Calculated properties

Co4MnS8 (C2/m) by r2SCAN → mean Co on-site force constant 203 N/m, mean Mn on-site force constant 122 N/m, mean S on-site force constant 153 N/m
Cs2CdTe2 (Ibam) by r²SCAN+rVV10 → mean Cs on-site force constant 23 N/m, mean Cd on-site force constant 73 N/m, mean Te on-site force constant 60 N/m
Pd3Tl2S2 (palladium thallium sulfide) (R-3m) by r2SCAN → mean Pd on-site force constant 116 N/m, mean Tl on-site force constant 58 N/m, mean S on-site force constant 137 N/m
half-Heusler PtErSb by r2SCAN → mean Er on-site force constant 158 N/m, mean Pt on-site force constant 116 N/m, mean Sb on-site force constant 140 N/m
NiAs2O4 (P4_2/mbc) by r²SCAN+U → mean Ni on-site force constant 224 N/m, mean As on-site force constant 355 N/m, mean O on-site force constant 221 N/m
Co2GeS4 (Fd-3m) by r2SCAN → mean Co on-site force constant 167 N/m, mean Ge on-site force constant 145 N/m, mean S on-site force constant 125 N/m
YNiSn intermetallic (Pnma) by r2SCAN → mean Y on-site force constant 101 N/m, mean Ni on-site force constant 80 N/m, mean Sn on-site force constant 143 N/m
LiVO5Te (P2_12_12_1) by r2SCAN → mean Li on-site force constant 49 N/m, mean V on-site force constant 673 N/m, mean Te on-site force constant 423 N/m, mean O on-site force constant 238 N/m
MgHg2Te3 (magnesium mercury telluride) (Cc) by r²SCAN+rVV10 → mean Mg on-site force constant 79 N/m, mean Hg on-site force constant 62 N/m, mean Te on-site force constant 100 N/m
BaCuO2 (barium copper oxide) (Cmcm) by r2SCAN → mean Ba on-site force constant 86 N/m, mean Cu on-site force constant 242 N/m, mean O on-site force constant 127 N/m
SrCu4Sn2 intermetallic (I4/mcm) by r2SCAN → mean Sr on-site force constant 62 N/m, mean Cu on-site force constant 76 N/m, mean Sn on-site force constant 122 N/m
Mn3Al2Si3 (manganese aluminum silicide) (P-1) by r2SCAN → mean Mn on-site force constant 213 N/m, mean Al on-site force constant 142 N/m, mean Si on-site force constant 168 N/m
farringtonite Mg3(PO4)2 (P21/c) by r2SCAN → mean Mg on-site force constant 184 N/m, mean P on-site force constant 1059 N/m, mean O on-site force constant 362 N/m
Ba2CaAl2P4 (barium calcium aluminum phosphide) (C2/m) by r²SCAN+rVV10 → mean Ba on-site force constant 63 N/m, mean Ca on-site force constant 91 N/m, mean Al on-site force constant 147 N/m, mean P on-site force constant 122 N/m
Ba6SeS5 (C2/m) by r²SCAN+rVV10 → mean Ba on-site force constant 72 N/m, mean Se on-site force constant 67 N/m, mean S on-site force constant 60 N/m
alpha-VO5S by r²SCAN+U+rVV10 → mean V on-site force constant 496 N/m, mean S on-site force constant 1210 N/m, mean O on-site force constant 367 N/m